With GGA-PBEsol, we obtain for SnNa4O4 (P-1) (-4.5% uniaxial strain along [001], other dimensions held) a theoretical E_gap of 2.21 eV.